First-principles data

| Formula | Space group | System | Functional | Remark | Result |
|---|---|---|---|---|---|
| ordered In₀.₁₂₅Ga₀.₈₇₅N | Cm, no. 8 | In vacancy, in equilibrium with the phases into which the crystal would decompose | r²SCAN with HSE06 band edges | - | E_form at the VBM (q = +3) 3.60 eV; E_form at the VBM (q = +2) 4.43 eV; E_form at the VBM (q = 0) 5.61 eV; E_form at the VBM (q = -1) 7.18 eV; E_form at the VBM (q = -2) 9.25 eV; E_form at the VBM (q = -3) 11.77 eV |
| RuAsP | Pmn21 | S on P's site, in the growth that favours it most | r²SCAN with HSE06 band edges | further charges may be stable | defect formation enthalpy with the Fermi energy at midgap 0.17 eV |
| Hf3NiGe3 | C2/m | - | r2SCAN | - | partial DOS of Hf 5d states at E_F per eV and Hf atom 0.67; partial DOS of Ni 3d states at E_F per eV and Ni atom 0.48; partial DOS of Ge 4s states at E_F per eV and Ge atom 0.008; partial DOS of Ge 4p states at E_F per eV and Ge atom 0.098 |
| Heusler Au₂ZrIn | Fm3̄m, no. 225 | - | r2SCAN | metallic, and in good metals electrons carry most of the heat | electronic thermal conductivity from the Wiedemann–Franz law at 300 K 29 W m-1 K-1; K/G 5.30; longitudinal sound velocity v_L 3.67 km/s; transverse wave speed c_T 1.43 km/s; average sound speed v_avg 1.62 km/s; Debye temperature 179 K; lower limit of lattice thermal conductivity 0.50 W m-1 K-1 |